We ran r2SCAN+rVV10 on Bi2OF4 in C2/c and found that its formation energy relative to the convex hull is 0.0 meV per atom, its cohesive energy is 4.04 eV per atom, its mass per unit volume is 8.85 g/cm³ and its SOC-corrected formation energy is -2.246 eV per atom. We ran r2SCAN+rVV10 on InAl3Sb4 in P-43m and found that its formation energy relative to the convex hull is 6 meV per atom, its cohesive energy is 3.36 eV per atom, its mass per unit volume is 4.66 g/cm³ and its SOC-corrected formation energy is -0.223 eV per atom. We ran r2SCAN+rVV10 on C17H14O8 in P-1 and found that its formation energy relative to the convex hull is 265 meV per atom, its cohesive energy is 5.15 eV per atom and its mass per unit volume is 1.63 g/cm³. We ran r2SCAN+rVV10 on PbInS2Cl in P21/m and found that its formation energy relative to the convex hull is 99 meV per atom, its cohesive energy is 3.52 eV per atom, its mass per unit volume is 5.22 g/cm³ and its SOC-corrected formation energy is -0.834 eV per atom. We ran r2SCAN+rVV10 on GaSbI in C2/m and found that its formation energy relative to the convex hull is 98 meV per atom, its cohesive energy is 2.66 eV per atom, its mass per unit volume is 4.88 g/cm³ and its SOC-corrected formation energy is -0.227 eV per atom. We ran r2SCAN+U+rVV10 on CsAgNiCl6 in P312 and found that its formation energy relative to the convex hull is 113 meV per atom and its mass per unit volume is 3.15 g/cm³. We ran r2SCAN+U on Na2TlNpBr6 in R3 and found that its formation energy relative to the convex hull is 36 meV per atom and its mass per unit volume is 4.66 g/cm³. When K2NaInSb2 in Cmce is calculated with r2SCAN+rVV10, the formation energy relative to the convex hull is 0.0 meV per atom, the cohesive energy is 2.49 eV per atom, the mass per unit volume is 3.82 g/cm³ and the SOC-corrected formation energy is -0.621 eV per atom. Experimentally, K2NaInSb2 (phase not stated) has a density of 3.784 g/cm³ (calculated from X-ray cell).